First-principles data

We ran r²SCAN+rVV10 on La4PSe3 (I4/mmm, #139) and found that its unit-cell volume is 447.0 Å³ and its number of atoms in the cell is 16.
We ran PBEsol on InSn3 (I4/mmm) and found that its unit-cell volume is 209.9 Å³ and its number of formula units Z is 2.
When monoclinic Sm2O3 is calculated with BLYP, the unit-cell volume (30 atoms) is 474.0 Å³.
We ran PBEsol on UGeS (P4/nmm, #129) and found that its unit-cell volume (6 atoms) is 112.4 Å³.
When C10F8 (P21/c) is calculated with r²SCAN+D3(BJ), the unit-cell volume (36 atoms) is 433.6 Å³ and the volume per atom is 12.04 Å³.
When K2LiCuPbO4 (Cm, #8) is calculated with MACE-MPA-0 (machine-learned potential), the unit-cell volume is 276.3 Å³ and the number of atoms in the cell is 18.
We ran PBEsol on Ag2ZnSnS2Se2 (Fmm2, #42) and found that its unit-cell volume (Z = 4) is 763.5 Å³.
We ran PBEsol on Cu2ZrSe2Te (Imm2, #44) and found that its unit-cell volume is 282.3 Å³ and its number of atoms in the cell is 12.
We ran HSE06 on In17Mo3AsO36 (P1) and found that its unit-cell volume is 701.7 Å³, its number of formula units Z is 1 and its volume per atom is 12.31 Å³.
When TaSe4 (C2/c) is calculated with r²SCAN+rVV10, the unit-cell volume is 961.2 Å³ and the number of formula units Z is 8.
When La2RhIn8 (P4/mmm) is calculated with PBEsol, the unit-cell volume is 268.0 Å³, the number of formula units Z is 1 and the volume per atom is 24.36 Å³.
We ran r2SCAN on Pb3SnS4 (R-3m, #166) and found that its unit-cell volume (hexagonal axes) is 627.1 Å³, its number of atoms in the cell is 24 and its volume per atom is 26.13 Å³.
We ran r²SCAN+SOC on La2CuAgGe2 (P-6m2, #187) and found that its unit-cell volume is 139.0 Å³, its number of atoms in the cell is 6 and its volume per atom is 23.16 Å³.
We ran r2SCAN on Ba3ZrRu2O9 (P63/mmc, #194) and found that its unit-cell volume is 417.0 Å³, its number of formula units Z is 2 and its volume per atom is 13.90 Å³.
We ran r²SCAN+U on Mg3CoO4 (R-3m) and found that its unit-cell volume (hexagonal axes, Z = 3) is 225.4 Å³.
We ran r2SCAN on ScGaAlN3 (P3m1, #156) and found that its unit-cell volume (Z = 1) is 58.29 Å³.
When NaMn2O3 (C2/m, #12) is calculated with r2SCAN, the unit-cell volume (Z = 4) is 253.0 Å³.
When Ga2B2N3As (Pmm2) is calculated with rev-vdW-DF2, the unit-cell volume (8 atoms) is 112.8 Å³.
We ran PET-OMat-S (machine-learned potential) on Hf3ZrO8 (P2/m, #10) and found that its unit-cell volume is 153.5 Å³ and its number of formula units Z is 1.
When MgHfIrGa (F-43m) is calculated with r2SCAN, the unit-cell volume (16 atoms) is 258.6 Å³.
When Ba2AlIr3O12 (R-3m) is calculated with r2SCAN, the unit-cell volume (hexagonal axes, 54 atoms) is 736.6 Å³.
When CuSnSiP3 (Cm) is calculated with PBEsol, the unit-cell volume is 475.6 Å³ and the number of formula units Z is 4.
When YPd2In (Fm-3m) is calculated with PBE, the unit-cell volume (Z = 4) is 314.9 Å³.
When Co3PdSi4 (R3, #146) is calculated with r2SCAN, the unit-cell volume (hexagonal axes, 24 atoms) is 273.2 Å³.